Computed values

According to rev-vdW-DF2, ordered W0.5Mo0.5Te2 (Pmn2_1) has a volume of the unit cell (12 atoms) of 310.6 Å³.
At the SevenNet-0 (machine-learned potential) level, YZnGaO4 (R3m) shows a volume of the unit cell (hexagonal axes, 21 atoms) of 268.2 Å³.
At the DFT-r2SCAN level, Lu6In2O (Fm-3m) shows a volume of the unit cell (Z = 4) of 833.4 Å³.
At the DFT-r2SCAN level, GaCo2ScC (Cmcm) shows a volume of the unit cell (20 atoms) of 252.0 Å³.
At the SevenNet-l3i5 (machine-learned potential) level, CuYSrS3 (P2_1/m) shows a volume of the unit cell (Z = 2) of 274.6 Å³.
According to DFT-PBEsol, Sr6AlInO2 (Fm-3m) has a volume of the unit cell of 1083 Å³ and a number of atoms in the cell of 40.
According to DFT-PBEsol, ordered Mg0.625Zn0.375 (Cmmm) has a volume of the unit cell of 296.4 Å³, a number of atoms in the cell of 16 and a volume per atom of 18.52 Å³.
At the DFT-r2SCAN level, Y2LiCCl2 (P-3m1) shows a volume of the unit cell (Z = 1) of 111.5 Å³.
According to DFT-r2SCAN, Al4CuCo2Ru (R-3m) has a volume of the unit cell (hexagonal axes) of 293.0 Å³ and a number of formula units Z of 3.
According to PET-OMat-S (machine-learned potential), SnZnBr6 (R-3) has a volume of the unit cell (hexagonal axes) of 716.3 Å³ and a number of formula units Z of 3.
At the PET-OMat-S (machine-learned potential) level, CuPt5 (Cmmm) shows a volume of the unit cell of 180.3 Å³, a number of formula units Z of 2 and a volume per atom of 15.02 Å³.
At the DFT-r2SCAN level, Mn6CaGe6 (P6/mmm) shows a volume of the unit cell (Z = 1) of 190.7 Å³.
At the AM05 level, PtSrP6 (C2/m) shows a volume of the unit cell (Z = 2) of 338.7 Å³.
At the DFT-r2SCAN level, Ag2Mo (Immm) shows a volume of the unit cell (6 atoms) of 99.86 Å³.
At the HSE06+D3 level, AlInS3 (Cmc2_1) shows a volume of the unit cell of 449.6 Å³ and a number of formula units Z of 4.
According to r2SCAN+D3(BJ), SbP (R3m) has a volume of the unit cell (hexagonal axes) of 138.2 Å³ and a number of atoms in the cell of 6.
At the AM05 level, ZrMgO3 (R-3) shows a volume of the unit cell (hexagonal axes) of 347.3 Å³ and a number of formula units Z of 6.
At the DFT-PBEsol level, GaCuS2 (P6_3/mmc) shows a volume of the unit cell of 151.7 Å³ and a number of formula units Z of 2.
At the DFT-r2SCAN level, TiZrSr2O6 (P4/mmm) shows a volume of the unit cell of 131.9 Å³ and a number of formula units Z of 1.
According to vdW-DF3-opt1, Zn2Ni4ZrGe (P4/mmm) has a volume of the unit cell (Z = 1) of 102.5 Å³.
According to AM05, WC-type VN has a volume of the unit cell (2 atoms) of 16.64 Å³.
At the DFT-r2SCAN level, V14Mn11C10 (I4/m) shows a volume of the unit cell (70 atoms) of 771.4 Å³.
According to r2SCAN+rVV10, TbNdBr5 (P2_1/m) has a volume of the unit cell of 415.1 Å³, a number of atoms in the cell of 14 and a volume per atom of 29.65 Å³.
According to HISS, PtPd2CoSe6 (R-3) has a volume of the unit cell (hexagonal axes) of 577.2 Å³, a number of formula units Z of 3 and a volume per atom of 19.24 Å³.